DFT results

## orthorhombic Na2SnSiS4 (Pmn21)
r²SCAN+rVV10 results
average Bader charge of Na: 0.86 e
average Bader charge of Sn: 1.03 e
average Bader charge of Si: 2.68 e
average Bader charge of S: -1.36 e

## monoclinic Ba3Sn2P4 (C2/c)
r²SCAN+rVV10 results
average Bader charge of Ba: 1.39 e
average Bader charge of Sn: 0.59 e
average Bader charge of P: -1.34 e

## orthorhombic Cs2MnTe2 (Ibam)
r²SCAN+rVV10 results
average Bader charge of Cs: 0.76 e
average Bader charge of Mn: 0.90 e
average Bader charge of Te: -1.21 e

## tetragonal CaCoAuP (P4/nmm)
DFT (r2SCAN) results
average Bader charge of Ca: 1.43 e
average Bader charge of Co: 0.07 e
average Bader charge of Au: -0.53 e
average Bader charge of P: -0.96 e

## monoclinic CsYP2Se4S3 (C2)
r²SCAN+rVV10 results
average Bader charge of Cs: 0.85 e
average Bader charge of Y: 1.99 e
average Bader charge of P: 0.98 e
average Bader charge of Se: -0.59 e
average Bader charge of S: -0.82 e

## monoclinic Cs2Li2CaI6 (C2/m)
r²SCAN+rVV10 results
average Bader charge of Cs: 0.85 e
average Bader charge of Li: 0.89 e
average Bader charge of Ca: 1.53 e
average Bader charge of I: -0.83 e

## MgIr (Pm-3m)
DFT (r2SCAN) results
average Bader charge of Mg: 1.62 e
average Bader charge of Ir: -1.62 e

## rhombohedral K12PaO7 (R-3)
r²SCAN+rVV10 results
average Bader charge of K: 0.59 e
average Bader charge of Pa: 2.82 e
average Bader charge of O: -1.42 e